DFT results

Na$_{2}$LiCeCl$_{6}$ [P2$_{1}$/c, #14]; r²SCAN+U; net moment: 0.10 μB/atom
BaCa$_{2}$Cu$_{2}$In$_{2}$ [R$\bar{3}$m, #166]; r2SCAN; density: 4.637 g/cm³; mean distance to the nearest neighbour: 2.966 Å; lattice constant a: 4.672 Å; lattice constant c: 32.64 Å; mean distance from the In site to its 3 nearest neighbours: 2.697 Å